{"compound": "MgCdO2", "space_group": "I-42d", "method": "r2SCAN meta-GGA", "remark": "signs depend on the cell's orientation", "r41^ion [pm/V]": 0.63, "r63^ion [pm/V]": 0.56}
{"compound": "KNaV₄O₉·2H₂O", "space_group": "C2/c", "method": "r²SCAN+U", "electron effective mass m* [mₑ]": 23.00}
{"compound": "Cs₂KMoF₆", "space_group": "Fm3̄m", "method": "r2SCAN meta-GGA", "remark": "doubtful", "electron effective mass m* [mₑ]": 4.44}
{"compound": "BiTiNbO6", "space_group": "P1", "method": "HSE06 hybrid DFT", "electronic contribution to the dielectric constant": 5.07, "real part of the refractive index": 2.25, "optical anisotropy Δn": 0.106, "sub-bandgap reflectance": 0.148, "electronic contribution to the polarizability [Å³ per formula unit]": 16.6}